| compound | space group | method | remark | photodiode bandwidth [GHz] | saturation current density [A/cm²] |
|---|---|---|---|---|---|
| ZrSeS | P3m1 | a photodiode's simulation (drift-diffusion, with HSE06's gap and AMSET on r²SCAN's bands) | for evenly absorbed light, since the calculation absorbs none | 1.69 | 777.6 |